Q: What does r2SCAN give for KBePO4 (P31c)?
A: The ρ<sub>calc</sub> is 2.76 g/cm³, the formation energy ΔE<sub>cp</sub> relative to the most competing phases is 11 meV/atom and the atomisation energy per atom is 5.46 eV/atom.

Task: estimate the r2SCAN result for Al<sub>2</sub>SiO<sub>2</sub>N<sub>2</sub> (P2/m, #10).
Answer: ρ<sub>calc</sub> 2.97 g/cm³, formation energy ΔE<sub>cp</sub> relative to the most competing phases 104 meV/atom and atomisation energy per atom 6.08 eV/atom
Experimentally, Al2SiO2N2 (phase not stated) has a density of 3.1 g/cm³.

Q: What does r2SCAN+rVV10 give for LiLaS<sub>2</sub> (R-3m, #166)?
A: The ρ<sub>calc</sub> is 3.81 g/cm³, the formation energy ΔE<sub>cp</sub> relative to the most competing phases is 68 meV/atom and the atomisation energy per atom is 5.09 eV/atom.

Task: estimate the r2SCAN+U result for Sr<sub>2</sub>CoCrO<sub>5</sub> (Ima2, #46).
Answer: ρ<sub>calc</sub> 4.87 g/cm³ and DOS at the Fermi level 0.14 per eV per atom

Task: estimate the r2SCAN+D4 result for AsSBr (Ama2, #40).
Answer: ρ<sub>calc</sub> 3.37 g/cm³

Task: estimate the r2SCAN result for La<sub>3</sub>Ni<sub>5</sub>Zn<sub>4</sub> (Cm, #8) (spin-paired calculation).
Answer: ρ<sub>calc</sub> 7.97 g/cm³, atomisation energy per atom 3.67 eV/atom and DOS at the Fermi level 0.629 per eV per atom

Task: estimate the r2SCAN result for LiScIr<sub>2</sub> (Fm-3m, #225).
Answer: ρ<sub>calc</sub> 12.44 g/cm³, atomisation energy per atom 5.48 eV/atom and DOS at the Fermi level 0.38 per eV per atom

Q: What does PBE give for ZrTa<sub>6</sub>Nb<sub>2</sub>S (P4/nmm, #129) (spin-paired calculation)?
A: The ρ<sub>calc</sub> is 12.53 g/cm³, the atomisation energy per atom is 7.49 eV/atom and the DOS at the Fermi level is 1.17 per eV per atom.